First-principles data

WTi2Al (P42/mmc)
functional: PBEsol+DMFT
linear specific heat coefficient γ: 19.420 mJ/(mol K²)